Simulation summary

Q: What does r²SCAN+U give for V$_2$P$_3$O$_{12}$ in No. 14?
A: The elastic constant (C46) is -8.1 GPa.

Task: estimate the r²SCAN result for ordered LaPt$_2$Ge$_{1.5}$Si$_{0.5}$ in No. 115.
Answer: volume 19.2 Å³ per atom

Q: What does PBEsol give for AgZr$_2$Hf in No. 123?
A: The lowest optical phonon at the zone centre (negative if imaginary) is 84.42 cm⁻¹, the resistivity from phonons at 300 K (in the basal plane) is 28.52 μΩ cm, the resistivity from phonons at 300 K (along c) is 47.70 μΩ cm, the electron-phonon coupling constant λ is 0.359 and the electrons' mean free path at 300 K is 5.707 nm.

Q: What does PET-MAD-S 1.6 (machine-learned potential) give for Al$_2$MgSe$_4$ in No. 121?
A: The elastic constant C44 is 25.38 GPa and the Poisson's ratio (Hill average) is 0.272.